DFT results

According to r2SCAN+rVV10, K3Er3NpS8 (R-3m, no. 166) has a NN Np–S separation of 2.71 Å, a NN Er–S separation of 2.72 Å and a NN K–S separation of 3.17 Å. According to DFT (r2SCAN), La2Ni4CuGa3 (P-4m2, no. 115) has a NN Ni–Ga separation of 2.39 Å, a NN Ni–Cu separation of 2.45 Å and a NN La–Ni separation of 3.17 Å. According to DFT (r2SCAN), Ag3Cu2Se4 (P-1) has a NN Cu–Se separation of 2.42 Å and a NN Ag–Se separation of 2.58 Å. According to DFT (r2SCAN), CaAgZn10 (Pmmm, no. 47) has a nearest-neighbour Zn–Zn distance of 2.51 Å, a NN Ag–Zn separation of 2.77 Å and a NN Ca–Zn separation of 3.09 Å. At the DFT (r2SCAN) level, Gd2SnH2 (I4/mmm) shows a NN Gd–H separation of 2.28 Å and a NN Gd–Sn separation of 3.29 Å. At the DFT (r2SCAN) level, PdGa3Sn (P21/m, no. 11) shows a NN Pd–Ga separation of 2.51 Å, a nearest-neighbour Ga–Ga distance of 2.58 Å and a NN Pd–Sn separation of 2.86 Å. According to DFT (r2SCAN), Hf6SiBi2 (P-62m, no. 189) has a NN Hf–Si separation of 2.65 Å and a NN Hf–Bi separation of 2.96 Å. At the DFT (r2SCAN) level, ErNiIn (P-62m, no. 189) shows a NN Ni–In separation of 2.64 Å and a NN Er–Ni separation of 2.90 Å. At the DFT (r2SCAN) level, LiCuMg2O4 (C2/c, no. 15) shows a NN Cu–O separation of 1.86 Å, a NN Li–O separation of 1.97 Å and a NN Mg–O separation of 2.01 Å. According to DFT (r2SCAN), TlCu4Se3 (P4/mmm, no. 123) has a NN Cu–Se separation of 2.41 Å and a NN Tl–Se separation of 3.43 Å. According to r2SCAN+rVV10, BaSr3Pd (Cmc21, no. 36) has a NN Sr–Pd separation of 3.00 Å and a NN Ba–Pd separation of 3.05 Å. At the r2SCAN+U level, Mg(VO)4(PO4)4 (P1, no. 1) shows a NN P–O separation of 1.51 Å, a NN V–O separation of 1.59 Å and a NN Mg–O separation of 2.02 Å. According to DFT (r2SCAN), Pd2B (Pnnm, no. 58) has a NN Pd–B separation of 2.11 Å. According to DFT (r2SCAN), ScZrPSe (R3m) has a NN Zr–P separation of 2.57 Å, a NN Sc–P separation of 2.58 Å and a NN Zr–Se separation of 2.82 Å. At the r2SCAN+rVV10 level, KLiNpCl6 (P-31c, no. 163) shows a NN Li–Cl separation of 2.57 Å, a NN Np–Cl separation of 2.61 Å and a NN K–Cl separation of 3.08 Å. At the r2SCAN+rVV10 level, Cs2TeBr4Cl2 (I4/mmm, no. 139) shows a NN Te–Cl separation of 2.56 Å, a NN Te–Br separation of 2.71 Å and a NN Cs–Br separation of 3.79 Å. According to DFT (r2SCAN), Ni4In2N (I4/mmm, no. 139) has a NN Ni–N separation of 1.83 Å and a NN Ni–In separation of 2.63 Å. At the DFT (r2SCAN) level, Sr2HfTaO6 (Fm-3m, no. 225) shows a NN Ta–O separation of 2.01 Å, a NN Hf–O separation of 2.07 Å and a NN Sr–O separation of 2.88 Å. At the r2SCAN+rVV10 level, Rb2MgNp2S6 (C2/m, no. 12) shows a NN Mg–S separation of 2.65 Å, a NN Np–S separation of 2.70 Å and a NN Rb–S separation of 3.31 Å. At the DFT (r2SCAN) level, NiAl2Cr3S8 (R3m, no. 160) shows a NN Ni–S separation of 2.22 Å, a NN Al–S separation of 2.28 Å and a NN Cr–S separation of 2.37 Å. At the r2SCAN+rVV10 level, C20H12Cl2N2 (P-1, no. 2) shows a NN C–H separation of 1.08 Å, a NN C–N separation of 1.32 Å, a nearest-neighbour C–C distance of 1.37 Å and a NN C–Cl separation of 1.74 Å. At the DFT (r2SCAN) level, Sr5Al5Si (P-6m2) shows a nearest-neighbour Al–Al distance of 2.69 Å, a NN Sr–Al separation of 3.29 Å and a NN Sr–Si separation of 3.32 Å. According to DFT (r2SCAN), Ca3In11 (Immm) has a nearest-neighbour In–In distance of 2.83 Å and a NN Ca–In separation of 3.42 Å. According to DFT (r2SCAN), RbAgSO4 (P31c) has a NN S–O separation of 1.48 Å, a NN Ag–O separation of 2.30 Å and a NN Rb–O separation of 2.95 Å. According to DFT (r2SCAN), V2FeIr9 (P4/mmm, no. 123) has a NN V–Ir separation of 2.64 Å, a nearest-neighbour Ir–Ir distance of 2.68 Å and a NN Fe–Ir separation of 2.69 Å. At the r2SCAN+rVV10 level, Cs2K2SI2 (I4/mmm) shows a NN K–S separation of 2.93 Å, a NN Cs–S separation of 3.25 Å and a NN K–I separation of 3.91 Å. At the DFT (r2SCAN) level, ScZrNiZn (F-43m, no. 216) shows a NN Sc–Zn separation of 2.82 Å and a NN Zr–Ni separation of 2.82 Å. According to DFT (r2SCAN), Cs3KAu2O (Immm, no. 71) has a NN K–O separation of 2.64 Å, a NN Cs–O separation of 2.80 Å and a NN Cs–Au separation of 3.65 Å. According to DFT (r2SCAN), ZrRh5 (Cmmm, no. 65) has a nearest-neighbour Rh–Rh distance of 2.66 Å and a NN Zr–Rh separation of 2.74 Å. At the r2SCAN+rVV10 level, Rb2Nd2US6 (C2/m, no. 12) shows a NN U–S separation of 2.71 Å, a NN Nd–S separation of 2.83 Å and a NN Rb–S separation of 3.35 Å. At the DFT (r2SCAN) level, SrZn2Ge2 (I4/mmm, no. 139) shows a nearest-neighbour Ge–Ge distance of 2.53 Å, a NN Zn–Ge separation of 2.58 Å and a NN Sr–Ge separation of 3.35 Å. According to DFT (r2SCAN), Ba4AgAu3 (Pm, no. 6) has a NN Ag–Au separation of 3.00 Å, a nearest-neighbour Au–Au distance of 3.15 Å and a NN Ba–Au separation of 3.39 Å.